{"formula": "Sn₂ZnO₅", "sg": "Cmcm", "case": "aluminum atom occupying a tin lattice site", "xc": "r2SCAN with HSE06 band edges", "zero-phonon line (ZPL) for electron capture at q = 0 [eV]": 1.66, "Franck–Condon shift for electron capture at charge 0 [eV]": 0.96, "mean phonon energy of the q → q − 1 electron-capture transition with q = 0 [meV]": 63, "Huang–Rhys factor S (lower bound, electron capture, q = 0)": 15.2, "classical electron capture barrier for charge state 0 [eV]": 0.13, "Eem (radiative e⁻ capture, initial charge 0) [eV]": 0.70}
{"formula": "KSb", "sg": "P21/c", "case": "N on Sb's site, site 4e at 0.32 0.6 0.29", "xc": "r2SCAN+rVV10 with HSE06 band edges", "zero-phonon line (ZPL) for electron capture at q = +1 [eV]": 1.03, "Franck–Condon shift for electron capture at charge +1 [eV]": 0.36, "mean phonon energy of the q → q − 1 electron-capture transition with q = +1 [meV]": 17, "Huang–Rhys factor S (lower bound, electron capture, q = +1)": 21.4, "classical electron capture barrier for charge state +1 [eV]": 0.31, "Eem (radiative e⁻ capture, initial charge +1) [eV]": 0.67}
{"formula": "4H-silicon carbide", "sg": "P6₃mc", "case": "barium atom occupying a silicon lattice site, Wyckoff site 2a, x = 0, y = 0, z = 0", "xc": "HSE", "zero-phonon line (ZPL) for electron capture at q = 0 [eV]": 1.71, "Franck–Condon shift for electron capture at charge 0 [eV]": 0.38, "mean phonon energy of the q → q − 1 electron-capture transition with q = 0 [meV]": 69, "Huang–Rhys factor S (lower bound, electron capture, q = 0)": 5.5, "classical electron capture barrier for charge state 0 [eV]": 1.17, "Eem (radiative e⁻ capture, initial charge 0) [eV]": 1.33}
{"formula": "CuY₃GeS₇", "sg": "P6₃", "case": "vacant sulfur site, 6c site (0.1, 0.58, 0.26)", "xc": "r2SCAN with HSE06 band edges", "remark": "further charges may be stable", "zero-phonon line (ZPL) for electron capture at q = +2 [eV]": 1.77, "classical electron capture barrier for charge state +2 [eV]": 0.07}
{"formula": "wurtzite beryllium selenide", "case": "copper interstitial", "xc": "r2SCAN with HSE06 band edges", "ZPL position for hole capture by a center of charge 0 [eV]": 3.03, "reorganization energy for hole capture by the q = 0 defect [eV]": 0.37, "mean phonon energy Eph for capture of a hole by the 0 charge state [meV]": 52, "lower limit of the Huang-Rhys parameter for hole capture at q = 0": 7.1, "classical energy barrier for hole capture by multiphonon emission at charge 0 [eV]": 4.82, "emission peak energy for radiative hole capture in charge state 0 [eV]": 2.66}
{"formula": "Nb₁₃CuO₃₃", "sg": "C2/m", "case": "copper on the niobium site, site multiplicity 4, Wyckoff letter i, coordinates 0.14, 0, 0.97", "xc": "r2SCAN with HSE06 band edges", "remark": "further charges may be stable; By its imaginary polar vibration the perfect crystal would distort at 0 K, and these numbers are for the undistorted form", "zero-phonon line (ZPL) for electron capture at q = -2 [eV]": 1.67, "Franck–Condon shift for electron capture at charge -2 [eV]": 0.66, "mean phonon energy of the q → q − 1 electron-capture transition with q = -2 [meV]": 69, "Huang–Rhys factor S (lower bound, electron capture, q = -2)": 9.4}
{"formula": "α-zinc metaphosphate", "sg": "C2/c", "case": "chlorine atom occupying an oxygen lattice site, Wyckoff position 8f (0.15, 0.26, 0.19)", "xc": "r2SCAN with HSE06 band edges", "ZPL position for hole capture by a center of charge -1 [eV]": 4.57, "reorganization energy for hole capture by the q = -1 defect [eV]": 1.67, "mean phonon energy Eph for capture of a hole by the -1 charge state [meV]": 59, "lower limit of the Huang-Rhys parameter for hole capture at q = -1": 28.4, "classical energy barrier for hole capture by multiphonon emission at charge -1 [eV]": 1.26, "emission peak energy for radiative hole capture in charge state -1 [eV]": 2.90}
{"formula": "Pr₅Si₂O₁₇Se₃F", "sg": "P-1", "case": "vacant praseodymium site, site multiplicity 2, Wyckoff letter i, coordinates 0.35, 0.47, 0.26", "xc": "r2SCAN with HSE06 band edges", "remark": "further charges may be stable", "zero-phonon line (ZPL) for electron capture at q = -2 [eV]": 3.36, "Franck–Condon shift for electron capture at charge -2 [eV]": 1.28, "mean phonon energy of the q → q − 1 electron-capture transition with q = -2 [meV]": 65, "Huang–Rhys factor S (lower bound, electron capture, q = -2)": 19.6, "classical electron capture barrier for charge state -2 [eV]": 0.85, "Eem (radiative e⁻ capture, initial charge -2) [eV]": 2.08}
{"formula": "Bi₂TeS₂", "sg": "R3m", "case": "vacant sulfur site, Wyckoff site 3a, x = 0, y = 0, z = 0.83", "xc": "r2SCAN+rVV10 with HSE06 band edges", "remark": "further charges may be stable", "ZPL position for hole capture by a center of charge 0 [eV]": 0.77, "reorganization energy for hole capture by the q = 0 defect [eV]": 0.39, "mean phonon energy Eph for capture of a hole by the 0 charge state [meV]": 13, "lower limit of the Huang-Rhys parameter for hole capture at q = 0": 30.0, "classical energy barrier for hole capture by multiphonon emission at charge 0 [eV]": 0.09, "emission peak energy for radiative hole capture in charge state 0 [eV]": 0.38}
{"formula": "Mg2Si2AsP3", "sg": "C2", "case": "As vacancy", "xc": "r2SCAN with HSE06 band edges", "zero-phonon line (ZPL) for electron capture at q = +1 [eV]": 1.03, "Franck–Condon shift for electron capture at charge +1 [eV]": 0.35, "mean phonon energy of the q → q − 1 electron-capture transition with q = +1 [meV]": 29, "Huang–Rhys factor S (lower bound, electron capture, q = +1)": 12.0, "classical electron capture barrier for charge state +1 [eV]": 0.33, "Eem (radiative e⁻ capture, initial charge +1) [eV]": 0.68}
{"formula": "Ba4TiN4", "sg": "P-1", "case": "C on N's site, site 2i at 0.08 0.64 0.14", "xc": "r2SCAN with HSE06 band edges", "ZPL position for hole capture by a center of charge -1 [eV]": 0.98, "reorganization energy for hole capture by the q = -1 defect [eV]": 0.35, "mean phonon energy Eph for capture of a hole by the -1 charge state [meV]": 47, "lower limit of the Huang-Rhys parameter for hole capture at q = -1": 7.3, "classical energy barrier for hole capture by multiphonon emission at charge -1 [eV]": 0.30, "emission peak energy for radiative hole capture in charge state -1 [eV]": 0.64}
{"formula": "3R-molybdenum diselenide", "case": "vacant selenium site, Wyckoff site 3a, x = 0, y = 0, z = 0.42", "xc": "r2SCAN+rVV10 with HSE06 band edges", "ZPL position for hole capture by a center of charge -1 [eV]": 0.86, "reorganization energy for hole capture by the q = -1 defect [eV]": 0.08, "mean phonon energy Eph for capture of a hole by the -1 charge state [meV]": 22, "lower limit of the Huang-Rhys parameter for hole capture at q = -1": 3.9, "classical energy barrier for hole capture by multiphonon emission at charge -1 [eV]": 1.77, "emission peak energy for radiative hole capture in charge state -1 [eV]": 0.77}
{"formula": "Ca2ZnO3", "sg": "Cmc21", "case": "Fe on Zn's site", "xc": "r2SCAN with HSE06 band edges", "remark": "further charges may be stable", "ZPL position for hole capture by a center of charge 0 [eV]": 3.08, "reorganization energy for hole capture by the q = 0 defect [eV]": 1.08, "mean phonon energy Eph for capture of a hole by the 0 charge state [meV]": 60, "lower limit of the Huang-Rhys parameter for hole capture at q = 0": 18.0, "classical energy barrier for hole capture by multiphonon emission at charge 0 [eV]": 0.92, "emission peak energy for radiative hole capture in charge state 0 [eV]": 2.00}
{"formula": "rutile tin dioxide", "sg": "P4₂/mnm", "case": "barium atom occupying a tin lattice site", "xc": "DD-RSH-CAM", "remark": "further charges may be stable", "zero-phonon line (ZPL) for electron capture at q = 0 [eV]": 2.21, "Franck–Condon shift for electron capture at charge 0 [eV]": 1.21, "mean phonon energy of the q → q − 1 electron-capture transition with q = 0 [meV]": 60, "Huang–Rhys factor S (lower bound, electron capture, q = 0)": 20.3, "classical electron capture barrier for charge state 0 [eV]": 0.21, "Eem (radiative e⁻ capture, initial charge 0) [eV]": 1.00}
{"formula": "okayamalite (Ca₂SiB₂O₇)", "case": "boron on the silicon site", "xc": "r2SCAN with HSE06 band edges", "remark": "further charges may be stable", "zero-phonon line (ZPL) for electron capture at q = 0 [eV]": 5.98, "Franck–Condon shift for electron capture at charge 0 [eV]": 1.60, "mean phonon energy of the q → q − 1 electron-capture transition with q = 0 [meV]": 95, "Huang–Rhys factor S (lower bound, electron capture, q = 0)": 16.9, "classical electron capture barrier for charge state 0 [eV]": 3.01, "Eem (radiative e⁻ capture, initial charge 0) [eV]": 4.39}
{"formula": "beta-strontium hafnium sulfide", "case": "europium atom occupying a strontium lattice site", "xc": "r2SCAN with HSE06 band edges", "zero-phonon line (ZPL) for electron capture at q = +1 [eV]": 1.37, "Franck–Condon shift for electron capture at charge +1 [eV]": 0.26, "mean phonon energy of the q → q − 1 electron-capture transition with q = +1 [meV]": 29, "Huang–Rhys factor S (lower bound, electron capture, q = +1)": 8.9, "classical electron capture barrier for charge state +1 [eV]": 1.23, "Eem (radiative e⁻ capture, initial charge +1) [eV]": 1.12}